Computed values

Q: What does hybrid DFT (HSE06) give for Sr3MnRuO7 (space group I4mm)?
A: The maximum magnitude of the atomic-sphere moment μ(Mn) is 3.07 μB, the maximum magnitude of the atomic-sphere moment μ(Ru) is 1.35 μB and the maximum magnitude of the atomic-sphere moment μ(O) is 0.21 μB.

Task: estimate the hybrid DFT (HSE06) result for the rubidium niobium phosphide Rb6NbP4 (space group P6_3mc).
Answer: maximum magnitude of the atomic-sphere moment μ(P) 0.16 μB and maximum magnitude of the atomic-sphere moment μ(Nb) 0.11 μB

Q: What does hybrid DFT (HSE06) give for YZrIrO6 (space group P-31c)?
A: The maximum magnitude of the atomic-sphere moment μ(Ir) is 0.90 μB and the maximum magnitude of the atomic-sphere moment μ(O) is 0.18 μB.

Task: estimate the hybrid DFT (HSE06) result for the cesium uranium chloride Cs3UCl6 (space group P2_1/c).
Answer: maximum magnitude of the atomic-sphere moment μ(U) 2.72 μB

Q: What does hybrid DFT (HSE06) give for the tantalum molybdenum selenide Ta4MoSe10 (space group R3m)?
A: The maximum magnitude of the atomic-sphere moment μ(Ta) is 0.44 μB.

Task: estimate the hybrid DFT (HSE06) result for Ca5Y7Al16Cr2Si2O48 (space group P1).
Answer: maximum magnitude of the atomic-sphere moment μ(Cr) 1.66 μB

Q: What does hybrid DFT (HSE06) give for the silver iron oxide Ag3FeO4 (space group I-42m)?
A: The maximum magnitude of the atomic-sphere moment μ(Fe) is 3.48 μB, the maximum magnitude of the atomic-sphere moment μ(Ag) is 0.28 μB and the maximum magnitude of the atomic-sphere moment μ(O) is 0.10 μB.

Task: estimate the hybrid DFT (HSE06) result for YCrUO6 (space group P-31c).
Answer: maximum magnitude of the atomic-sphere moment μ(Cr) 2.43 μB

Task: estimate the hybrid DFT (HSE06) result for the platinum vanadium selenide PtV2Se7 (space group C2/m).
Answer: maximum magnitude of the atomic-sphere moment μ(V) 1.16 μB

Q: What does hybrid DFT (HSE06) give for the cesium nickel indium fluoride CsNiInF6 (space group Imma)?
A: The maximum magnitude of the atomic-sphere moment μ(Ni) is 1.75 μB.

Task: estimate the hybrid DFT (HSE06) result for the yttrium manganese oxide Y2Mn2O7 (space group Fd-3m).
Answer: maximum magnitude of the atomic-sphere moment μ(Mn) 2.72 μB

Q: What does hybrid DFT (HSE06) give for the magnesium manganese iron oxide MgMn5FeO12 (space group P1)?
A: The maximum magnitude of the atomic-sphere moment μ(Fe) is 3.98 μB, the maximum magnitude of the atomic-sphere moment μ(Mn) is 3.31 μB and the maximum magnitude of the atomic-sphere moment μ(O) is 0.13 μB.

Q: What does hybrid DFT (HSE06) give for K2TeF7 (space group C2/c)?
A: The maximum magnitude of the atomic-sphere moment μ(Te) is 0.16 μB and the maximum magnitude of the atomic-sphere moment μ(F) is 0.13 μB.

Task: estimate the hybrid DFT (HSE06) result for SrCoWO6 (space group C2).
Answer: maximum magnitude of the atomic-sphere moment μ(Co) 0.98 μB

Q: What does hybrid DFT (HSE06) give for the manganese tin oxide Mn5SnO8 (space group P1)?
A: The maximum magnitude of the atomic-sphere moment μ(Mn) is 4.17 μB and the maximum magnitude of the atomic-sphere moment μ(O) is 0.13 μB.

Q: What does hybrid DFT (HSE06) give for the zinc manganese oxide Zn3MnO4 (space group I-42m)?
A: The maximum magnitude of the atomic-sphere moment μ(Mn) is 4.06 μB.

Q: What does hybrid DFT (HSE06) give for the barium fluoride BaF3 (space group Pmmn)?
A: The maximum magnitude of the atomic-sphere moment μ(F) is 0.47 μB.

Task: estimate the hybrid DFT (HSE06) result for the barium zinc iron fluoride BaZnFeF7 (space group P2_1/c).
Answer: maximum magnitude of the atomic-sphere moment μ(Fe) 4.07 μB and maximum magnitude of the atomic-sphere moment μ(F) 0.12 μB

Task: estimate the hybrid DFT (HSE06) result for Ti4VP6O24 (space group R-3).
Answer: maximum magnitude of the atomic-sphere moment μ(V) 2.32 μB

Q: What does hybrid DFT (HSE06) give for the calcium manganese titanium oxide CaMnTi2O6 (space group P4_2mc)?
A: The maximum magnitude of the atomic-sphere moment μ(Mn) is 4.22 μB.

Q: What does hybrid DFT (HSE06) give for MoWCu2Sr4O12 (space group P4/m)?
A: The maximum magnitude of the atomic-sphere moment μ(Cu) is 0.77 μB.

Q: What does hybrid DFT (HSE06) give for the rubidium sodium manganese chloride RbNaMnCl6 (space group P312)?
A: The maximum magnitude of the atomic-sphere moment μ(Mn) is 3.17 μB.

Task: estimate the hybrid DFT (HSE06) result for Li2MnGeCl6 (space group R3).
Answer: maximum magnitude of the atomic-sphere moment μ(Mn) 4.49 μB

Q: What does hybrid DFT (HSE06) give for the copper tantalum sulfide CuTa2S6 (space group C2/m)?
A: The maximum magnitude of the atomic-sphere moment μ(Cu) is 0.35 μB.

Task: estimate the hybrid DFT (HSE06) result for La(SeO3)2 (space group P21/c).
Answer: maximum magnitude of the atomic-sphere moment μ(O) 0.19 μB

Q: What does hybrid DFT (HSE06) give for the strontium manganese plutonium oxide Sr3Mn2PuO9 (space group C2/m)?
A: The maximum magnitude of the atomic-sphere moment μ(Mn) is 2.99 μB, the maximum magnitude of the atomic-sphere moment μ(Pu) is 2.84 μB and the maximum magnitude of the atomic-sphere moment μ(O) is 0.13 μB.

Task: estimate the hybrid DFT (HSE06) result for TaHg3Se2F6 (space group C2/m).
Answer: maximum magnitude of the atomic-sphere moment μ(Hg) 0.24 μB and maximum magnitude of the atomic-sphere moment μ(Se) 0.14 μB

Q: What does hybrid DFT (HSE06) give for LiBiCu2F8 (space group I422)?
A: The maximum magnitude of the atomic-sphere moment μ(Cu) is 0.81 μB.

Q: What does hybrid DFT (HSE06) give for ThHBr2 (space group R3m)?
A: The maximum magnitude of the atomic-sphere moment μ(Th) is 0.23 μB.

Task: estimate the hybrid DFT (HSE06) result for KAcRhO3 (space group C2/m).
Answer: maximum magnitude of the atomic-sphere moment μ(Rh) 0.60 μB and maximum magnitude of the atomic-sphere moment μ(O) 0.25 μB

Q: What does hybrid DFT (HSE06) give for the lithium cobalt tin oxide Li4Co5SnO12 (space group C2/m)?
A: The maximum magnitude of the atomic-sphere moment μ(Co) is 1.07 μB.

Q: What does hybrid DFT (HSE06) give for CrO5P (space group Cc)?
A: The maximum magnitude of the atomic-sphere moment μ(Cr) is 0.85 μB and the maximum magnitude of the atomic-sphere moment μ(O) is 0.22 μB.